DFT results

When neutral P on the As site in Sr3Ca3As4P2 (No. 189) (36-atom cell) is calculated with DFT-HSE06, the max. displacement of host atoms is 0.050 Å.